Simulation summary

When F4̄3m niobium iron antimonide (110)/P2₁/c lanthanum oxyorthosilicate (010) is calculated with r2SCAN+rVV10, the work of separation is 1.19 J/m², the shortest distance across is 2.00 Å and the interface dipole is 1.27 eV.

When MnBeZn₂O₄ [I4̄2m] is calculated with WC, the largest spin moment on one atom is 3.874 μB.